r2SCAN meta-GGA predicts that TmBe13(111) surface [Fm-3c, #226] (half a plane of Be termination above Be and, on the other side, half a plane of Be termination above 3 Be and Tm) has an average surface formation energy of 2.61 J/m² and a mean tensile surface stress averaged over in-plane directions of 1.4 N/m. r²SCAN+U predicts that MgMn2O4(110) surface [Cm, #8] (half a plane of Mn termination above Mn and 4 O and, on the other side, half a plane of Mn termination above Mg) has an average surface formation energy of 1.54 J/m², an occupied surface-state energy relative to the VBM of 0.25 eV and a mean tensile surface stress averaged over in-plane directions of -0.1 N/m. r2SCAN meta-GGA gives the (110) surface of Pd8Al21 [I41/a] (ending in Al (out of 3 Al) over Al, PdAl and 3 Al and, on the other side, ending in Al over Pd, Al, 2 Al (out of 3 Al) and Pd) an average surface formation energy of 1.39 J/m² and a mean tensile surface stress averaged over in-plane directions of 1.3 N/m. r2SCAN meta-GGA gives Ca2Ir2InSn3(100) surface [Cm, #8] (Ca termination above InSn and, on the other side, Ca termination above 2 Sn) an average surface formation energy of 0.79 J/m² and a mean tensile surface stress averaged over in-plane directions of 0.3 N/m. r2SCAN meta-GGA gives Mn4GaAlC2(10-11) surface [P-6m2, #187] (Ga termination above Mn and C and, on the other side, Mn termination above C) an average surface formation energy of 1.69 J/m² and a mean tensile surface stress averaged over in-plane directions of 1.2 N/m. r²SCAN+rVV10 predicts that the (110) surface of Cu2CdGeTeSe3 [Cm] (ending in half a plane of Cd over Te and, on the other side, ending in half a plane of Cd over Se) has an average surface formation energy of 0.59 J/m² and a mean tensile surface stress averaged over in-plane directions of 0.0 N/m. r2SCAN meta-GGA gives Hf2Ag(001) surface [I4/mmm, #139] (Ag termination above Hf and, on the other side, Hf termination above Hf) an average surface formation energy of 1.50 J/m² and a mean tensile surface stress averaged over in-plane directions of 1.7 N/m. r2SCAN meta-GGA predicts that the (100) surface of Zn3BeO4 [Pmn21] (ending in O over 2 Zn and, on the other side, ending in ZnBeO2 over O) has an average surface formation energy of 1.20 J/m² and a mean tensile surface stress averaged over in-plane directions of -0.5 N/m. r²SCAN+rVV10 predicts that HgCdSeS(01-18) surface [R3m, #160] (HgCdSeS termination above HgCdSeS) has an average surface formation energy of 0.40 J/m² and a mean tensile surface stress averaged over in-plane directions of 0.3 N/m. r2SCAN meta-GGA predicts that the (100) surface of Co2MnGe [Fm-3m] (ending in 2 Co over MnGe and, on the other side, ending in MnGe over 2 Co) has an average surface formation energy of 2.20 J/m² and a mean tensile surface stress averaged over in-plane directions of 2.8 N/m. r2SCAN meta-GGA predicts that the (010) surface of Sr2AgAuO4 [C2/m] (ending in O over 2 Sr and, on the other side, ending in AgAuO2 over O) has an average surface formation energy of 1.13 J/m², an occupied surface-state energy relative to the VBM of 0.60 eV, an unoccupied surface-state depth (Ec − Ess) of 0.74 eV and a mean tensile surface stress averaged over in-plane directions of 0.7 N/m. r2SCAN meta-GGA gives MnNb3S6(10-11) surface [P6_322, #182] (Nb termination above S, S, Nb, S, S, Nb, S, S, Nb, S and Mn and, on the other side, S termination above S, Nb, S and Mn) an average surface formation energy of 1.28 J/m² and a mean tensile surface stress averaged over in-plane directions of 0.6 N/m. r2SCAN meta-GGA gives Cu3Co(PO4)4(10-1) surface [Pm, #6] (O termination above 2 O and, on the other side, 3 O termination above Cu) an average surface formation energy of 0.37 J/m² and a mean tensile surface stress averaged over in-plane directions of 0.3 N/m. r2SCAN meta-GGA gives RuGa3(100) surface [P4_2/mnm, #136] (2 Ga termination above RuGa2 and, on the other side, RuGa2 termination above RuGa2) an average surface formation energy of 1.55 J/m² and a mean tensile surface stress averaged over in-plane directions of 1.1 N/m. r2SCAN meta-GGA predicts that LaRh3Si2(110) surface [Imma, #74] (Si termination above Rh and, on the other side, Rh termination above La) has an average surface formation energy of 1.91 J/m² and a mean tensile surface stress averaged over in-plane directions of 1.7 N/m. r2SCAN meta-GGA predicts that Cu2Ga2Se3S(110) surface [C2, #5] (Cu termination above Se and, on the other side, Se termination above Ga) has an average surface formation energy of 0.46 J/m² and a mean tensile surface stress averaged over in-plane directions of 0.2 N/m. r2SCAN meta-GGA gives HfRh3(110) surface [Pm-3m, #221] (HfRh termination above 2 Rh and, on the other side, 2 Rh termination above HfRh) an average surface formation energy of 2.51 J/m² and a mean tensile surface stress averaged over in-plane directions of 1.8 N/m. r2SCAN meta-GGA gives Hf4FeCo(211) surface [I422, #97] (Co termination above Hf and, on the other side, Fe termination above Hf) an average surface formation energy of 2.07 J/m² and a mean tensile surface stress averaged over in-plane directions of 1.3 N/m. r2SCAN meta-GGA gives the (10-10) surface of GdB2 [P6/mmm] (ending in Gd over B and, on the other side, ending in B over B) an average surface formation energy of 2.22 J/m² and a mean tensile surface stress averaged over in-plane directions of 1.9 N/m. r²SCAN+rVV10 predicts that CaAs(0001) surface [P-62m, #189] (half a plane of As termination above As and, on the other side, half a plane of As termination above 3 Ca) has an average surface formation energy of 1.05 J/m² and a mean tensile surface stress averaged over in-plane directions of 0.0 N/m. r2SCAN meta-GGA predicts that Ba4HfO6(10-11) surface [R-3c, #167] (O termination above 2 Ba and, on the other side, Ba termination above O) has an average surface formation energy of 0.83 J/m² and a mean tensile surface stress averaged over in-plane directions of 0.6 N/m. r2SCAN meta-GGA predicts that YNi4Al8(110) surface [I4/mmm, #139] (half a plane of Al termination above 2 Al and 2 Ni and, on the other side, half a plane of Al termination above YNi2) has an average surface formation energy of 1.98 J/m² and a mean tensile surface stress averaged over in-plane directions of 2.2 N/m. r2SCAN meta-GGA gives Nd3S4(211) surface [I-43d, #220] (S termination above S and Nd and, on the other side, S termination above Nd) an average surface formation energy of 0.71 J/m² and a mean tensile surface stress averaged over in-plane directions of 0.9 N/m. r2SCAN meta-GGA gives RhAuIn4(100) surface [P4/mmm, #123] (RhIn2 termination above AuIn2 and, on the other side, AuIn2 termination above RhIn2) an average surface formation energy of 0.89 J/m² and a mean tensile surface stress averaged over in-plane directions of 0.9 N/m.